DFT results

Compound, Space group, Theory, Result
Co5MnTi6, Immm, DFT (r2SCAN), shear modulus 88.8 GPa; Young's modulus 225 GPa; Poisson ratio 0.27; density 6.66 g/cm³; hydrostatic bulk modulus 161 GPa; universal anisotropy index 0.01
SrNiCo2F8, P2/m, r2SCAN+U, shear modulus 29.4 GPa; Young's modulus 76.5 GPa; Poisson ratio 0.30; density 4.40 g/cm³; hydrostatic bulk modulus 60.3 GPa; universal anisotropy index 3.4
AuCuSb2, Amm2, DFT (r2SCAN), shear modulus 21.1 GPa; Young's modulus 57.4 GPa; Poisson ratio 0.36; density 9.00 g/cm³; hydrostatic bulk modulus 62.8 GPa; universal anisotropy index 0.95
La8GeSb3Te4, R-3m, r2SCAN+rVV10, shear modulus 32.5 GPa; Young's modulus 82.3 GPa; Poisson ratio 0.27; density 6.30 g/cm³; hydrostatic bulk modulus 58.5 GPa; universal anisotropy index 1.9
InAg4F7, P-1, DFT (r2SCAN), shear modulus 13.2 GPa; Young's modulus 36.0 GPa; Poisson ratio 0.37; density 6.52 g/cm³; hydrostatic bulk modulus 33.3 GPa; universal anisotropy index 5.9
Mn2Bi2O3S2, I4/mmm, r2SCAN+rVV10, shear modulus 44 GPa; Young's modulus 114 GPa
InAu4Sc3, P4/mmm, DFT (r2SCAN), shear modulus 30.7 GPa; Young's modulus 84.3 GPa; Poisson ratio 0.37; density 11.1 g/cm³; hydrostatic bulk modulus 110 GPa; universal anisotropy index 2.4
Zr4C2ON, P2/m, DFT (r2SCAN), shear modulus 153 GPa; Young's modulus 376 GPa; Poisson ratio 0.23; density 6.90 g/cm³; hydrostatic bulk modulus 230 GPa; universal anisotropy index 0.07